Computed values

| compound | symmetry | method | remark | result |
|---|---|---|---|---|
| NiRuSb<sub>2</sub>Ti<sub>2</sub> | I-42d, tetragonal | DFT-PBEsol | - | cell volume (Z = 4) 426.9 Å³ |
| ZrMg2Ga | I4/mmm | DFT-r2SCAN | - | cell volume V (Z = 2) 163.9 Å³ |
| AlCdCuS<sub>3</sub> | C222<sub>1</sub>, orthorhombic | DFT-r2SCAN | - | unit-cell volume (24 atoms) 491.8 Å³ |
| HMgRaSb | P3m1, trigonal | DFT-PBEsol | - | unit-cell volume (Z = 1) 104.2 Å³ |
| AgMgZr | P6<sub>3</sub>/mmc, hexagonal | TM | - | unit cell volume (6 atoms) 116.0 Å³ |
| KO<sub>6</sub>Sn<sub>2</sub>Ti | Amm2, orthorhombic | MACE-MPA-0 (machine-learned potential) | - | unit-cell volume 400.9 Å³; number of formula units Z 2 |
| Na<sub>3</sub>Se<sub>7</sub>Zr<sub>4</sub> | C2/m, monoclinic | DFT-r2SCAN | - | unit cell volume 613.5 Å³; number of formula units Z 2 |
| Hf<sub>2</sub>PtSbTi<sub>4</sub> | Pm, monoclinic | DFT-r2SCAN | - | conventional cell volume 143.7 Å³; number of atoms in the cell 8 |
| Al<sub>2</sub>PtZr<sub>6</sub> | P-62m, hexagonal | DFT-PBEsol | - | unit cell volume (Z = 1) 183.4 Å³ |
| Ga<sub>2</sub>SSe | R3m, rhombohedral | PBE+D3 | - | unit cell volume (hexagonal axes) 281.0 Å³; number of formula units Z 3 |
| ordered Hf<sub>0.5</sub>Zr<sub>1.5</sub>MoSi<sub>2</sub> | Amm2, orthorhombic | HSE12 | - | volume of the conventional unit cell (20 atoms) 335.8 Å³; volume per atom 16.79 Å³ |
| K<sub>2</sub>O | Pnma, orthorhombic | DFT-PBEsol | - | unit cell volume 237.4 Å³; number of formula units Z 4; volume per atom 19.78 Å³ |
| Hf<sub>2</sub>Si<sub>4</sub>TaZr | Pmm2, orthorhombic | DFT-PBEsol | - | volume of the unit cell (Z = 1) 134.9 Å³ |
| BiOPb<sub>4</sub>Sb | I4mm, tetragonal | SevenNet-0 (machine-learned potential) | doubtful: it relaxed to a cell whose proportions differ from the given one's by over 8% | volume of the unit cell 420.3 Å³; number of atoms in the cell 14 |
| As<sub>3</sub>MoNb | C2/m, monoclinic | MACE-MPA-0 (machine-learned potential) | - | cell volume (Z = 4) 366.6 Å³ |
| ordered BaTe<sub>0.75</sub>S<sub>0.25</sub> | Pm-3m, cubic | optB88-vdW | - | unit cell volume (8 atoms) 331.5 Å³; volume per atom 41.44 Å³ |
| Li(O2)4 | R-3m | DFT-r2SCAN | - | unit cell volume (hexagonal axes) 327.5 Å³; number of formula units Z 3 |
| F<sub>6</sub>HgRb<sub>2</sub>Zn | Fm-3m, cubic | DFT-PBEsol | - | unit cell volume 643.4 Å³; number of formula units Z 4 |
| In<sub>2</sub>LiPt | Fm-3m, cubic | DFT-r2SCAN | - | cell volume (Z = 4) 280.3 Å³; volume per atom 17.52 Å³ |
| AlIn3 | Pm-3m | SevenNet-0 (machine-learned potential) | - | conventional cell volume 100.5 Å³; number of atoms in the cell 4 |
| RbKNb2O6 | Amm2 | DFT-r2SCAN | - | unit cell volume 267.2 Å³; number of formula units Z 2 |
| CrO<sub>2</sub>Pt | C2/m, monoclinic | SevenNet-l3i5 (machine-learned potential) | doubtful | conventional cell volume (Z = 2) 93.88 Å³ |
| RuCoCuGa | P4mm | DFT-PBEsol | - | volume of the unit cell (4 atoms) 48.50 Å³; volume per atom 12.13 Å³ |
| AuNTeTh | P4/nmm, tetragonal | r²SCAN+rVV10 | - | volume of the conventional unit cell 172.2 Å³; number of atoms in the cell 8 |
| Pt<sub>3</sub>Rh<sub>2</sub>Zn<sub>3</sub> | P2/m, monoclinic | DFT-r2SCAN | - | cell volume 112.7 Å³; number of atoms in the cell 8 |
| CaPb<sub>6</sub>Sc | P4/mmm, tetragonal | DFT-r2SCAN | - | conventional cell volume 228.2 Å³; number of atoms in the cell 8 |
| O<sub>4</sub>Sr<sub>2</sub>Tc | I4/mmm, tetragonal | DFT-r2SCAN | - | volume of the unit cell 191.9 Å³; number of formula units Z 2 |
| PdY<sub>2</sub> | Pnma, orthorhombic | DFT-r2SCAN | - | unit-cell volume 306.2 Å³; number of formula units Z 4; volume per atom 25.52 Å³ |
| Co<sub>2</sub>Nb<sub>3</sub>NiSi<sub>3</sub> | P3m1, trigonal | DFT-r2SCAN | - | unit cell volume (Z = 1) 135.7 Å³ |
| AgKO<sub>4</sub>Zn<sub>3</sub> | Cm, monoclinic | r²SCAN+rVV10 | - | unit-cell volume 238.5 Å³; number of formula units Z 2 |
| KNbSe<sub>3</sub> | R3m, rhombohedral | revPBE | - | cell volume V (hexagonal axes, Z = 3) 437.6 Å³ |
| Ag2S | P4/nmm | r²SCAN+D4 | - | unit-cell volume (Z = 2) 130.6 Å³ |